DFT results

- orthorhombic KInSb$_{4}$ (Fdd2, no. 43): r2SCAN volume of the unit cell (48 atoms) 1666 Å³